Simulation summary

Q: What does r²SCAN give for YbAl<sub>2</sub>Se<sub>4</sub> (ytterbium aluminum selenide) (Cccm)?
A: The EFG tensor eigenvalue V<sub>zz</sub> for Yb is 5.49 ×10²¹ V/m², the quadrupole asymmetry parameter for ytterbium is 0.76, the EFG tensor eigenvalue V<sub>zz</sub> for Al is -0.96 ×10²¹ V/m², the quadrupole asymmetry parameter for aluminum is 0.35, the Al quadrupolar coupling constant C<sub>Q</sub> (absolute value) is 3.41 MHz and the highest pure quadrupole resonance frequency of aluminum is 0.999 MHz.

Q: What does r²SCAN+rVV10 give for Ba<sub>2</sub>NiPt intermetallic (R3m)?
A: The EFG tensor eigenvalue V<sub>zz</sub> for Ni is -1.06 ×10²¹ V/m², the quadrupole asymmetry parameter for nickel is 0.00, the Ni quadrupolar coupling constant C<sub>Q</sub> (absolute value) is 4.13 MHz and the highest pure quadrupole resonance frequency of nickel is 2.07 MHz.

Q: What does r²SCAN give for LaRuZnGa<sub>2</sub> intermetallic (P4/mmm)?
A: The EFG tensor eigenvalue V<sub>zz</sub> for Ga is -17.3 ×10²¹ V/m², the quadrupole asymmetry parameter for gallium is 0.18, the Ga quadrupolar coupling constant C<sub>Q</sub> (absolute value) is 71.6 MHz and the highest pure quadrupole resonance frequency of gallium is 36.0 MHz.

Q: What does r²SCAN give for Mg<sub>3</sub>Rh<sub>4</sub>Si (magnesium rhodium silicide) (R-3m)?
A: The EFG tensor eigenvalue V<sub>zz</sub> for Si is -1.74 ×10²¹ V/m² and the quadrupole asymmetry parameter for silicon is 0.00.